{"compound": "BaNd2S4", "space_group": "Pnma", "method": "r2SCAN+rVV10", "unit cell volume [Å³]": 749.8, "number of formula units Z": 4}
{"compound": "Y5O4F7", "space_group": "Aem2", "method": "r2SCAN0", "unit cell volume [Å³]": 826.9, "number of formula units Z": 4}
{"compound": "BaSrC2O6", "space_group": "P21/m", "method": "MACE-MPA-0+D3(BJ) (machine-learned potential)", "unit cell volume [Å³]": 295.9, "number of atoms in the cell": 20}
{"compound": "BiTeF", "space_group": "P63mc", "method": "rVV10", "unit cell volume (6 atoms) [Å³]": 167.0, "volume per atom [Å³]": 27.83}